Computed values

Task: estimate the r2SCAN meta-GGA result for AgMgAlCl6 [P-31c].
Answer: distance to the next valence band 0.00 eV

Task: estimate the r2SCAN meta-GGA result for Ir11Zn6B5 [Pmm2].
Answer: net magnetic moment 0.00 μB per atom

Task: estimate the r2SCAN+rVV10 result for Bi2SeS2 [R-3m].
Answer: mean Bader basin volume (Bi) 23.0 Å³, mean Bader basin volume (Se) 29.6 Å³ and mean Bader basin volume (S) 30.0 Å³

Q: What does r2SCAN+rVV10 give for TlUSe3 [C2/m]?
A: The mean Bader charge (Tl) is 0.60 e, the mean Bader charge (U) is 1.98 e and the mean Bader charge (Se) is -0.86 e.

Task: estimate the r2SCAN meta-GGA result for ordered Ta0.5Nb1.5CP [P3m1] (remark: without LO-TO splitting).
Answer: highest zone-center phonon frequency 611 cm⁻¹

Q: What does r2SCAN with spin–orbit coupling give for BaAg2GeSeS3 [Cm] (remark: The undoped crystal's own electrons and holes change the coefficient by 10 μV/K or more up to 10¹⁸ per cm³ at 900 K, and the second set's often at heavier doping and lower temperature too. Those values hang on the gap, and on giving electrons and holes the same relaxation time. r2SCAN usually makes a gap too narrow. HSE06 gives these bands a gap of 1.44 eV)?
A: The undoped conductivity over relaxation time (600 K) is 0.00068 ×10¹⁸ per Ω m s and the undoped conductivity over relaxation time (900 K) is 0.019 ×10¹⁸ per Ω m s.

Task: estimate the r2SCAN with HSE06 band edges result for the Al_{Mg} defect in LaMg2NbN4 [Pmn21] (at the allowed chemical potentials that minimize its formation energy) (remark: further charges may be stable).
Answer: formation energy with Fermi level at valence band top (charge +1) -1.53 eV

Q: What does optPBE-vdW give for YScAg4 [P4/mmm]?
A: The density of states within about 0.4 eV of the Fermi level is 0.458 states/eV per atom.

Q: What does r2SCAN+rVV10 give for Fr2AuI7 [I4/mmm]?
A: The electrons per atom (filled shells, Au 5d) is 9.5, the band centre from the valence band top (filled shells, Au 5d) is -4.13 eV, the electrons per atom (filled shells, I 5p) is 5.3 and the band centre from the valence band top (filled shells, I 5p) is -1.70 eV.

Task: estimate the HSE06 hybrid DFT result for Mg(ClO3)2·2H2O [P21/c].
Answer: calculated layer band gap 7.25 eV

Task: estimate the r2SCAN+rVV10 result for Tl2AgSn3S8 [R3m].
Answer: volume 27.1 Å³ per atom

Task: estimate the HSE06 hybrid DFT result for ZnSnSbAs [Cc].
Answer: calculated least direct gap 0.52 eV and calculated band gap with spin-orbit coupling 0.37 eV

Q: What does HSE03 give for YScZn2Ga2 [P-3m1]?
A: The calculated band gap is 0.00 eV.

Task: estimate the HSE06 hybrid DFT result for Cs3GaGe2O7 [C2/c].
Answer: calculated least direct gap 4.99 eV and calculated band gap with spin-orbit coupling 4.99 eV

Q: What does r2SCAN meta-GGA give for molybdenum trichloride [R-3c]?
A: The lowest optical phonon at the zone centre (negative if imaginary) is 112.1 cm⁻¹.

Task: estimate the r2SCAN+rVV10 result for SrMg2Sb2 (0001) covered by Pd (111) (remark: this method failed a lab check: work of separation).
Answer: work of separation 2.23 J/m²